Computed values

MgCd7O8 (P3m1), at 300 K by r²SCAN => median free path ℓ of the phonons that carry heat 29 nm, median phonon group velocity (heat-carrying modes) 1.7 km s⁻¹, median lifetime of heat-carrying phonons 15 ps
monoclinic Ca2Pd2In (11-1) surface (No. 15), In-terminated, with Ca beneath by r²SCAN => work function Φ 3.27 eV
triclinic Na4BaTi2Si10B2O30 (No. 2) by r²SCAN+rVV10 => ΔEf -3.01 eV atom⁻¹
Heusler Fe2VSn by BLYP (remark: in its own antiferromagnetic order) => magnetization M 0.00 Bohr magnetons per atom
monoclinic BiSbF8 (No. 11) by r²SCAN+rVV10 => E_above_hull 0.0 meV atom⁻¹, energy of cohesion 3.80 eV atom⁻¹, density 5.61 g cm⁻³, spin-orbit-corrected formation energy per atom -2.494 eV atom⁻¹
monoclinic BiCoPaO5 (No. 15) by r²SCAN+U => separation of the two highest valence bands in the VBM spin channel 0.00 eV
calcium metagermanate perovskite (No. 62), calcium interstitial, growth conditions most conducive to defect formation by r²SCAN with HSE06 band edges (remark: further charges may be stable) => defect formation energy of the +1 charge state for EF at the valence band edge 5.13 eV, defect formation energy of the 0 charge state for EF at the valence band edge 9.00 eV
orthorhombic cesium metatitanate (No. 63) by HSE => magnetization M 0.00 Bohr magnetons per atom
hexagonal Hf4InC2Se (No. 187) by r²SCAN => DOS(EF) 0.16 per eV per atom
Mn2Se3 (P-3m1) by r²SCAN+rVV10 => μ_Mn 3.91 μ_B
ZrGa2 contact on Si (111) by r²SCAN with HSE06 band edges (remark: this method failed its lab check) => barrier height ΦBn 0.22 eV, barrier height ΦBp 0.90 eV
double perovskite Na2LiAlH6 (110) surface by r²SCAN => surface formation energy 0.55 J m⁻²
orthorhombic potassium manganate (No. 62), j: 0.2, double counting: following, bands: pbesol, kelvin: 600 by PBEsol+DMFT at 600 K with J = 0.2 eV => proportion of states on the magnetic ions at the poorer edge of the DMFT band gap, defined as 0 if the gap is absent or set by a broad band 0.00 %
hexagonal CaLaRh4In2 (No. 187) by r²SCAN => PDOS(EF) of calcium 3d orbitals per eV per atom of Ca 0.20, PDOS(EF) of lanthanum 5d orbitals per eV per atom of La 0.34, PDOS(EF) of lanthanum 4f orbitals per eV per atom of La 0.050, PDOS(EF) of rhodium 4d orbitals per eV per atom of Rh 0.55, PDOS(EF) of indium 5s orbitals per eV per atom of In 0.077, PDOS(EF) of indium 5p orbitals per eV per atom of In 0.31
triclinic CaSi2B2O8 (No. 2) by r²SCAN => mean on-site interatomic force constant (IFC) for Ca 103 N/m, mean on-site interatomic force constant (IFC) for Si 539 N/m, mean on-site interatomic force constant (IFC) for B 482 N/m, mean on-site interatomic force constant (IFC) for O 378 N/m
tetragonal CoPd5Te (No. 123) by r²SCAN => ωp 2.77 eV, Fermi-surface rms average of vF 3.69 ×10⁵ m/s, ρ0λ product 27.2 ×10⁻¹⁶ Ω m², minimum unscreened plasma frequency 2.63 eV, plasma frequency along the direction where it is highest 3.04 eV, ρλ product along the best axis 26.2 ×10⁻¹⁶ Ω m²
monoclinic NaFeCmWO6 (No. 4) by r²SCAN+U => electron effective mass me* along the b direction 1.9 mₑ, electron effective mass m* along a direction tilted 18° from the reciprocal axis a* 11 mₑ
tetragonal CsRb2MnBr5 (No. 140) by r²SCAN+U+rVV10 => separation of the two highest valence bands in the VBM spin channel 0.00 eV
orthorhombic Nb3V3B4 (No. 38) by r²SCAN => reflectivity (450 nm) 50 %, reflectivity (550 nm) 53 %, reflectivity (633 nm) 56 %, reflectivity (650 nm) 56 %
monoclinic Ba6AsN2Br3 (No. 12) by r²SCAN+rVV10 => E_above_hull 28 meV atom⁻¹, energy of cohesion 4.14 eV atom⁻¹, density 5.10 g cm⁻³
IrGe4 (P3121), interstitial S by r²SCAN => Eb of one added S atom -1.14 eV, lattice volume expansion due to a single sulfur interstitial 22.4 Å3, Δμ_tot of the cell upon incorporation of a single S atom 0.00 μ_B
triclinic silver(II) disulfate (No. 2) by r²SCAN (remark: without LO-TO splitting) => maximum zone-center phonon frequency (no LO-TO splitting) 1336 cm⁻¹
orthorhombic Ca3ScTe4 (No. 65) by r²SCAN+rVV10 => saturation magnetization 0.011 T, Fermi-level spin polarization 14 %
orthorhombic ordered HgS0.2Te0.8 (No. 44) by r²SCAN => calculated band-gap energy 0.00 eV
tetragonal ytterbium tetraboride (No. 127) by r²SCAN => cell volume per atom 10.1 Å³ per atom
rhombohedral Ni2GaSbO6 (No. 146) by r²SCAN+U => magnetization M 0.00 Bohr magnetons per atom
tetragonal NbNiAl (No. 107) by r²SCAN => shortest Ni–Al distance 2.44 Å, shortest Nb–Ni distance 2.73 Å
monoclinic CaZnTi2O6 (No. 15) by r²SCAN => Ca-projected mean phonon frequency 200 cm⁻¹, Zn-projected mean phonon frequency 181 cm⁻¹, Ti-projected mean phonon frequency 362 cm⁻¹, O-projected mean phonon frequency 429 cm⁻¹
monoclinic Ag2AlTi2S6 (No. 12) by r²SCAN => E_above_hull 76 meV atom⁻¹, energy of cohesion 4.39 eV atom⁻¹, density 4.08 g cm⁻³
NiSi (001) (Pnma)/LaMg (110) (Pm-3m) by r²SCAN+rVV10 => W_sep 2.87 J m⁻², closest atomic contact across the interface 2.64 Å, contact potential 1.27 eV
Ra2MgPuO6 (Fm-3m) by r²SCAN+U => ΔEf -2.97 eV atom⁻¹
La6MgGa2 (Immm) by r²SCAN => mean net atomic charge of La from Bader analysis 0.71 e, mean net atomic charge of Mg from Bader analysis -1.02 e, mean net atomic charge of Ga from Bader analysis -1.62 e